compound	symmetry	functional	bulk elastic modulus [GPa]
YScP2 (yttrium scandium phosphide)	P4/mmm	r²SCAN	94
Y4Cu3Ag intermetallic	Pmmm	r²SCAN	74